Within GGA-PBEsol, Pt4AuZn3 [Fmmm] (remark: doubtful: it relaxed to a cell whose proportions differ from the given one's by over 8%) is found to have a unit cell volume (Z = 4) of 465.4 Å³ and a volume per atom of 14.55 Å³. Within rSCAN, LuAuSn [F4̄3m, no. 216] is found to have a unit cell volume of 288.7 Å³ and a number of formula units Z of 4. TiHfCP [P3m1, no. 156] was studied in r2SCAN meta-GGA, where its unit cell volume (Z = 1) equals 55.92 Å³ and its volume per atom equals 13.98 Å³. Within GGA-PBE, W₂Ta₂GeSi₇ [Pm, no. 6] is found to have a unit cell volume of 172.5 Å³, a number of formula units Z of 1 and a volume per atom of 14.37 Å³.